First-principles data

r2SCAN predicts that Ni5Cu2Al in I4/mmm has a per-atom electron population of the occupied Ni(3d) states of 8.9, a band center ε_3d − EF of occupied Ni states of -1.95 eV, a per-atom electron population of the occupied Cu(3d) states of 9.7, a band center ε_3d − EF of occupied Cu states of -2.97 eV, a per-atom electron population of the occupied Al(3p) states of 2.5 and a band center ε_3p − EF of occupied Al states of -4.34 eV.
PBEsol gives Zr4GeC2As in P-6m2, #187 a room-temperature resistivity of 26 μΩ-cm.